Calculated properties

| Formula | Space group | Case | Theory | Remark | Result |
|---|---|---|---|---|---|
| AgSnSb | P3m1, No. 156 | under biaxial strain of -0.5% in the (0001) plane | PBEsol | - | density of states within about 0.2 eV of the Fermi energy 0.440 states/eV per atom; average Fermi velocity 9.882 10⁵ m/s; ΔE vs. the undeformed cell 0.072 meV per atom; average in-plane normal stress (+ tensile, − compressive) -0.083 GPa |
| NbMo2CrN2 | P4mm, No. 99 | under biaxial strain of +3% in the (001) plane | r2SCAN | doubtful | density of states within about 0.2 eV of the Fermi energy 0.505 states/eV per atom; electron spin polarization in an energy window around EF 6.11 %; largest on-site spin moment 2.989 μB; ΔE vs. the undeformed cell 27.67 meV per atom; average in-plane normal stress (+ tensile, − compressive) 11.50 GPa |
| PbSeS | P-4m2 | - | rev-vdW-DF2 | - | density of states within about 0.2 eV of the Fermi energy 0.321 states/eV per atom |
| LuAlSi2 | P-3m1, No. 164 | - | HSE06 | doubtful | density of states within about 0.2 eV of the Fermi energy 0.252 states/eV per atom |
| Ba2CuO3 | Immm | -1% uniaxial strain along [001] | HSE06 | - | density of states within about 0.2 eV of the Fermi energy 0.088 states/eV per atom; ΔE vs. the undeformed cell 0.606 meV per atom; σ_uniaxial (tensile > 0) -1.219 GPa |
| Cd2NF | I41/amd, No. 141 | - | PBEsol+U | - | density of states within about 0.2 eV of the Fermi energy 0.105 states/eV per atom |
| TaRu2In | Fm-3m, No. 225 | shear strain of +4.5% between the [110] and [001] directions | r2SCAN | doubtful: the average over energy may be far from the value at the Fermi level itself, and can even change the other way | density of states within about 0.2 eV of the Fermi energy 0.109 states/eV per atom |
| ordered Hg0.5Zn0.5S0.25Te0.75 | Pmmm, No. 47 | - | LDA | - | density of states within about 0.2 eV of the Fermi energy 0.366 states/eV per atom |